Simulation summary

LaRhTe (lanthanum rhodium telluride) [F4̄3m, No. 216] / r2SCAN meta-GGA / magnetic moment per atom: 0.00 μ_B/atom
CdSnF₄ (cadmium tin fluoride) [C2/c, No. 15] / r2SCAN meta-GGA / magnetic moment per atom: 0.00 μ_B/atom
Tl4PbI6 [P4/mnc] / r2SCAN+rVV10 / magnetic moment per atom: 0.00 μ_B/atom
half-Heusler SnPtHf / r2SCAN+rVV10 / magnetic moment per atom: 0.00 μ_B/atom
Rb5NaI4 [I4/m] / r2SCAN+rVV10 / magnetic moment per atom: 0.00 μ_B/atom
Sr3NiO4 [Immm] / r2SCAN+U+rVV10 / magnetic moment per atom: 0.00 μ_B/atom
Ca₂Co₂NiGe₅ (calcium cobalt nickel germanide) [Ibam, No. 72] / r2SCAN meta-GGA / magnetic moment per atom: 0.00 μ_B/atom
LiI₂ (lithium iodide) [P4₂/mnm, No. 136] / r2SCAN+rVV10 / magnetic moment per atom: 0.00 μ_B/atom
AgAuSb2 [P-3m1] / r2SCAN meta-GGA / magnetic moment per atom: 0.00 μ_B/atom
LiSc₂Ga intermetallic [Fm3̄m, No. 225] / r2SCAN meta-GGA (remark: the magnetic order is undecided) / magnetic moment per atom: 0.09 μ_B/atom
GeMoAsTe₂ [P3̄m1, No. 164] / rev-vdW-DF2 / magnetic moment per atom: 0.00 μ_B/atom
YSbOI [R3m, No. 160] / r2SCAN meta-GGA / magnetic moment per atom: 0.00 μ_B/atom
CaMg₂GaN₃ (calcium magnesium gallium nitride) [P6₃mc, No. 186] / r2SCAN meta-GGA / magnetic moment per atom: 0.00 μ_B/atom
Ta₄V₅Al₃ intermetallic [Amm2, No. 38] / r2SCAN meta-GGA / magnetic moment per atom: 0.00 μ_B/atom
Cd₂SbI [P4₁2₁2, No. 92] / r2SCAN+rVV10 / magnetic moment per atom: 0.00 μ_B/atom
MnCoAs (manganese cobalt arsenide) [Pnma, No. 62] / r2SCAN meta-GGA / magnetic moment per atom: 1.43 μ_B/atom
YbSbN₂ [R3̄m, No. 166] / DFT (PBE) / magnetic moment per atom: 0.00 μ_B/atom
H-lanthanum orthoborate [P2₁/m, No. 11] / r2SCANh / magnetic moment per atom: 0.00 μ_B/atom
CsNb2ReSe6 [P-6] / r2SCAN+rVV10 / magnetic moment per atom: 0.00 μ_B/atom
Ti2Al3B4 [P3m1] / r2SCAN meta-GGA / magnetic moment per atom: 0.00 μ_B/atom
Ba₂NiMnO₆ (barium nickel manganese oxide) [R3̄m, No. 166] / r2SCAN meta-GGA (remark: the magnetic order is undecided) / magnetic moment per atom: 0.30 μ_B/atom
cesium hexachloropalladate [Fm3̄m, No. 225] / r2SCAN meta-GGA / magnetic moment per atom: 0.00 μ_B/atom
ZnCaAsH [R3̄m, No. 166] / r2SCAN meta-GGA / magnetic moment per atom: 0.00 μ_B/atom
RbMn4AsSe3 [Cmcm] / r2SCAN+rVV10 / magnetic moment per atom: 0.00 μ_B/atom
NiLaGe₂Si [I4mm, No. 107] / r2SCAN meta-GGA / magnetic moment per atom: 0.00 μ_B/atom
Ba2SrWO6 [F-43m] / r2SCAN meta-GGA / magnetic moment per atom: 0.00 μ_B/atom
Na3BS3 [P-62c] / DFT (PBE) / magnetic moment per atom: 0.00 μ_B/atom
TmPtGa intermetallic [P6̄2m, No. 189] / DFT (PBE) (remark: 4f moments left out) / magnetic moment per atom: 0.00 μ_B/atom
Ti₃Mg₃C₂O₄ [P3̄m1, No. 164] / DFT (PBEsol) / magnetic moment per atom: 0.00 μ_B/atom
CsRb2Br3 [P-3m1] / r2SCAN meta-GGA / magnetic moment per atom: 0.00 μ_B/atom
(S2Cl2)(POCl3) [P1] / r2SCAN+D4 / magnetic moment per atom: 0.00 μ_B/atom
K4Si3B3O12Cl [P-43n] / r2SCAN+rVV10 / magnetic moment per atom: 0.00 μ_B/atom